First-principles data

Task: estimate the HSE06 + spin-orbit coupling result for In₀.₀₆₂₅Al₀.₉₃₇₅As₀.₀₆₂₅P₀.₉₃₇₅/In₀.₂₅Al₀.₆₂₅Ga₀.₁₂₅P on a (001) GaAs substrate.
Answer: conduction band offset of In₀.₂₅Al₀.₆₂₅Ga₀.₁₂₅P with respect to In₀.₀₆₂₅Al₀.₉₃₇₅As₀.₀₆₂₅P₀.₉₃₇₅ 0.201 eV, valence band offset of In₀.₀₆₂₅Al₀.₉₃₇₅As₀.₀₆₂₅P₀.₉₃₇₅ with respect to In₀.₂₅Al₀.₆₂₅Ga₀.₁₂₅P -0.099 eV, calculated band gap of In₀.₀₆₂₅Al₀.₉₃₇₅As₀.₀₆₂₅P₀.₉₃₇₅ 1.919 eV and calculated band gap of In₀.₂₅Al₀.₆₂₅Ga₀.₁₂₅P 2.020 eV

Q: What does PET-MAD-S 1.6 (machine-learned potential) give for Cu₂ZnO₄ (I4₁/a) ((001) biaxial strain, ε = -1.2%)?
A: The strain energy per atom is 2.649 meV atom⁻¹ and the average in-plane stress (tensile positive) is -3.714 GPa.